PBE predicts that rhombohedral ordered InGa0.5Al0.5O3 [R3] (+2.4% axial strain along [1-100] at fixed cross-section) has a computed minimum vertical band gap of 1.779 eV.